Simulation summary

[DFT-PBE] cubic ReRuTa2 in Fm-3m: unit-cell volume = 259.0 Å³, number of formula units Z = 4